DFT results

| formula | symmetry | system | functional | remark | result | measured |
|---|---|---|---|---|---|---|
| MgSiO3 (magnesium metasilicate) | Pbca, no. 61 | - | r²SCAN | - | average second-order on-site IFC of Mg atoms 176 N/m; average second-order on-site IFC of Si atoms 744 N/m; average second-order on-site IFC of O atoms 337 N/m | - |
| Pt2Ta | Cmcm, no. 63 | - | r²SCAN | - | one-dimensional rms displacement of Ta atoms at 0 K 0.028 Å; one-dimensional rms displacement of Pt atoms at 0 K 0.031 Å | - |
| melilite-type CdBa2Ge2O7 | - | - | r²SCAN | - | electronic band gap at the r2SCAN level without SOC 3.51 eV | - |
| AgInTe2 (silver indium telluride) | P-4m2, no. 115 | - | r2SCAN+rVV10 | - | incompressibility 45 GPa | AgInTe2 (chalcopyrite, I-42d): bulk modulus 29.6 GPa |
| K2GeO2S | C2/m, no. 12 | - | r²SCAN | - | calculated lowest direct bandgap 3.57 eV | - |
| Si₀.₈₃B₀.₁₇OxNy glass (N/(N+O) = 0.6) | - | - | r2SCAN+rVV10 | a learned potential made the glass; the cells have voids | mean Z*_B 2.00 e; mean Z*_N -2.19 e; mean Z*_O -1.87 e; mean Z*_Si 3.25 e | - |
| ScHSSe | Cmc21 | - | r2SCAN+rVV10 | - | m_h* (harmonic average over directions) 0.512 m0 | - |
| Mn2NaRb3Cl8 | P-3m1, no. 164 | - | r2SCAN+U+rVV10 shifted to the HSE06 gap | - | refractive index at 589 nm (E ⊥ c) 1.62; real part of the refractive index for E ∥ c at 589 nm 1.66 | - |
| InLi2O2F | Pmmn, no. 59 | - | HSE | - | calculated lowest direct bandgap 4.31 eV | - |
| IrNbSi | F-43m, no. 216 | - | PET-OMAD-S (machine-learned potential) | - | G_VRH 60.80 GPa; E_VRH 163.8 GPa; second-order elastic constant C11 237.8 GPa; second-order elastic constant C12 148.5 GPa; second-order elastic constant C44 74.75 GPa; Poisson's ratio (Voigt–Reuss–Hill average) 0.347 | - |
| Ir4Ta4CaBa3 | I4mm, no. 107 | +2.4% uniaxial strain along [100] | LDA | - | density of states N(E) averaged over approximately E_F ± 0.4 eV 0.837 states/eV per atom | - |
| BaAg2SiSTe3 | Cm | - | GGA-PBEsol | - | atomic volume 29.1 Å3/atom | - |
| NiIr3 | R-3m | - | r²SCAN | - | D(E_F) 0.99 per eV per atom | - |
| AlGa2Sb3 | I-4m2, no. 119 | - | r²SCAN | - | atomic volume 29.1 Å3/atom | - |
| Zn2CuSeO6 | C2/c, no. 15 | - | r2SCAN+U | - | magnetic moment per atom 0.00 μB per atom | - |
| YK2SbTe4 | P2/m, no. 10 | - | HSE | - | calculated band gap 1.74 eV | - |